Simulation summary

* CdZnSn2Sb4 (Aem2): MACE-MPA-0 (machine-learned potential) unit cell volume 1094 Å³, number of formula units Z 4, volume per atom 34.17 Å³
* Ni7AlSb2As2 (I4/mmm): r2SCAN unit cell volume 362.2 Å³, number of atoms in the cell 24